Compound & Symmetry & System & Method & Lattice thermal conductivity [W/(m K)] & Isotopically pure lattice thermal conductivity [W/(m K)] & Lattice thermal conductivity in 100 nm grains [W/(m K)] & Lattice thermal diffusivity [mm²/s] & Isochoric heat capacity [MJ/(m³ K)] & Heat capacity weighted anharmonic linewidth percent of frequency \\
\hline
PdGaCrO6 & P42nm & at 600 K & r2SCAN meta-GGA & 7.8 & 7.8 & 5.6 & 2.0 & 3.81 & 3.1 \\
lanthanum sulfofluoride & No. 194 & at 300 K & r2SCAN meta-GGA & 4.1 & 4.1 & 3.3 & 2.1 & 1.93 & 2.3 \\